Pd4Sr5S [#115] by r2SCAN -> cell volume V (10 atoms) 276.4 Å³
Fe2V [#227] by PBEsol (remark: doubtful) -> cell volume V 269.2 Å³, number of formula units Z 8, volume per atom 11.22 Å³
LiPN2 [#33] by r2SCAN -> cell volume V 148.6 Å³, number of formula units Z 4, volume per atom 9.290 Å³
MgCu2-type Al2Sr by PBE -> cell volume V (Z = 8) 568.8 Å³